First-principles data

We ran DD-RSH-CAM on Ti on Si's site in Si2ON2 (Cmc21) and found that its emission width at 300 K (hole capture at charge -1) is 0.82 eV. When N on the O site (N<sub>O</sub>) in scandium tantalate (Pnc2) (4c position, (x, y, z) = (0.34, 0.74, 0.56)) is calculated with r2SCAN with HSE06 band edges (remark: further charges may be stable), the emission width at 300 K (electron capture at charge 0) is 0.69 eV. When antisite N on the Si sublattice (N<sub>Si</sub>) in SrSi<sub>7</sub>N<sub>10</sub> (Pc) (Wyckoff position 2a (0.65, 0.38, 0.28)) is calculated with r2SCAN with HSE06 band edges (remark: further charges may be stable), the emission width at 300 K (electron capture at charge 0) is 0.66 eV. We ran r2SCAN with HSE06 band edges on a Zn vacancy (V<sub>Zn</sub>) in chalcopyrite zinc germanium phosphide (remark: further charges may be stable) and found that its emission width at 300 K (electron capture at charge +1) is 0.27 eV. When antisite Se on the Ge sublattice (Se<sub>Ge</sub>) in K<sub>2</sub>GeSe<sub>3</sub> (P-1) is calculated with r2SCAN+rVV10 with HSE06 band edges, the emission width at 300 K (hole capture at charge -1) is 0.49 eV. We ran r2SCAN with HSE06 band edges on a H interstitial (H<sub>i</sub>) in antifluorite lithium oxide and found that its emission width at 300 K (electron capture at charge 0) is 0.83 eV. We ran r2SCAN+rVV10 with HSE06 band edges on the I_Se defect in Al2BiSe4 (No. 126) and found that its emission width at 300 K (hole capture at charge 0) is 0.46 eV. When Ni on the Mg site (Ni<sub>Mg</sub>) in MgHg<sub>3</sub>Se<sub>4</sub> (P-43m) is calculated with r2SCAN+rVV10 with HSE06 band edges, the emission width at 300 K (electron capture at charge +1) is 0.26 eV. We ran r2SCAN with HSE06 band edges on an O vacancy (V<sub>O</sub>) in perovskite lanthanum lutetium oxide (4c position, (x, y, z) = (0.45, 0.25, 0.62)) (remark: further charges may be stable) and found that its emission width at 300 K (electron capture at charge +2) is 0.55 eV. When Nb on Sn's site in BiSnSbO6 (P312) is calculated with r2SCAN with HSE06 band edges (remark: further charges may be stable), the emission width at 300 K (hole capture at charge 0) is 0.59 eV. We ran r2SCAN with HSE06 band edges on an Ag interstitial (Ag<sub>i</sub>) in Ag<sub>3</sub>Cu<sub>3</sub>P<sub>2</sub>S<sub>8</sub> (P1) (remark: further charges may be stable) and found that its emission width at 300 K (hole capture at charge -1) is 0.32 eV. When antisite Na on the Er sublattice (Na<sub>Er</sub>) in NaErS<sub>2</sub> (R-3m) is calculated with r2SCAN with HSE06 band edges, the emission width at 300 K (electron capture at charge -1) is 0.39 eV. We ran r2SCAN with HSE06 band edges on Cu on Li's site in LiH (Fm-3m) and found that its emission width at 300 K (electron capture at charge +1) is 0.79 eV. We ran r2SCAN with HSE06 band edges on a Nb vacancy (V<sub>Nb</sub>) in monoclinic indium niobate (remark: further charges may be stable) and found that its emission width at 300 K (electron capture at charge -4) is 0.67 eV. When N on the O site (N<sub>O</sub>) in lanthanum tantalate (Cmc2<sub>1</sub>) (Wyckoff position 4a (0, 0.47, 0.39)) is calculated with r2SCAN with HSE06 band edges (remark: The perfect crystal gains by a distortion that a defect or a carrier set off in another calculation, so it is probably unstable at 0 K, and these numbers are for the undistorted form), the emission width at 300 K (electron capture at charge 0) is 0.72 eV. We ran r2SCAN+rVV10 with HSE06 band edges on a Sb vacancy (V<sub>Sb</sub>) in YSbSe<sub>3</sub> (P2<sub>1</sub>/m) and found that its emission width at 300 K (electron capture at charge -2) is 0.31 eV. We ran r2SCAN with HSE06 band edges on La on the Ca site (La<sub>Ca</sub>) in gittinsite (CaZrSi<sub>2</sub>O<sub>7</sub>) (remark: further charges may be stable) and found that its emission width at 300 K (hole capture at charge 0) is 0.76 eV. When F on the O site (F<sub>O</sub>) in Rb<sub>2</sub>Na<sub>3</sub>ReO<sub>6</sub> (C2/m) (Wyckoff site 4i, x = 0.3, y = 0, z = 0.67) is calculated with r2SCAN with HSE06 band edges (remark: further charges may be stable), the emission width at 300 K (hole capture at charge 0) is 0.67 eV. We ran r2SCAN with HSE06 band edges on C on the O site (C<sub>O</sub>) in lithium scandate (I4<sub>1</sub>/amd) and found that its emission width at 300 K (electron capture at charge +4) is 0.86 eV. When an Al vacancy (V<sub>Al</sub>) in monoclinic GaAlO<sub>3</sub> is calculated with HSE06 (remark: further charges may be stable), the emission width at 300 K (electron capture at charge -2) is 0.76 eV. We ran r2SCAN with HSE06 band edges on Ru on the Sn site (Ru<sub>Sn</sub>) in rutile tin dioxide (P4<sub>2</sub>/mnm) and found that its emission width at 300 K (hole capture at charge 0) is 0.52 eV. We ran r2SCAN+rVV10 with HSE06 band edges on F on the Se site (F<sub>Se</sub>) in CsAs<sub>2</sub>Se<sub>3</sub> (Pnma) (crystallographic site 8d, x/a = 0.12, y/b = 0.51, z/c = 0.34) and found that its emission width at 300 K (hole capture at charge 0) is 0.48 eV. We ran HSE06 on Al on Sb's site in AlSb (F-43m) (remark: further charges may be stable) and found that its emission width at 300 K (hole capture at charge -2) is 0.26 eV. We ran r2SCAN with HSE06 band edges on Ni on the Ta site (Ni<sub>Ta</sub>) in alumotantite (aluminum tantalate) (remark: further charges may be stable) and found that its emission width at 300 K (electron capture at charge -2) is 0.64 eV. When Sr on the K site (Sr<sub>K</sub>) in scheelite-type potassium pertechnetate (I4<sub>1</sub>/a) is calculated with r2SCAN with HSE06 band edges (remark: further charges may be stable; Its formation energy is below zero at every Fermi level, so either the crystal takes up this defect in bulk, or a competing phase that would limit it isn't listed), the emission width at 300 K (hole capture at charge 0) is 0.64 eV. We ran DD-RSH-CAM on an O interstitial (O<sub>i</sub>) in anatase (titanium dioxide) (remark: further charges may be stable) and found that its emission width at 300 K (electron capture at charge +3) is 0.91 eV. When O vacancy in NaLi3SiO4 (I41/a) (site 16f at 0.1 0.41 0.45) is calculated with r2SCAN with HSE06 band edges (remark: further charges may be stable), the emission width at 300 K (electron capture at charge +1) is 0.82 eV. When Li on the Ca site (Li<sub>Ca</sub>) in triclinic CaSi<sub>2</sub>O<sub>5</sub> (Wyckoff site 2i, x = 0.11, y = 0.53, z = 0.21) is calculated with r2SCAN with HSE06 band edges (remark: further charges may be stable), the emission width at 300 K (electron capture at charge 0) is 0.81 eV. When As on the S site (As<sub>S</sub>) in lithium hexathiohypodiphosphate (P-3m1) (Wyckoff site 6i, x = 0.23, y = 0.77, z = 0.24) is calculated with r2SCAN with HSE06 band edges, the emission width at 300 K (electron capture at charge 0) is 0.46 eV. When F on the O site (F<sub>O</sub>) in HfTi<sub>3</sub>O<sub>8</sub> (P-1) (Wyckoff site 2i, x = 0.42, y = 0.63, z = 0.65) is calculated with r2SCAN with HSE06 band edges (remark: further charges may be stable), the emission width at 300 K (hole capture at charge 0) is 0.54 eV. When Cl on the O site (Cl<sub>O</sub>) in Ti<sub>3</sub>GeO<sub>8</sub> (C222) (8l site at (0.25, 0.46, 0.75)) is calculated with r2SCAN with HSE06 band edges (remark: further charges may be stable), the emission width at 300 K (hole capture at charge 0) is 0.58 eV. We ran r2SCAN with HSE06 band edges on antisite S on the Si sublattice (S<sub>Si</sub>) in olivine-type calcium thiosilicate and found that its emission width at 300 K (hole capture at charge -1) is 0.58 eV.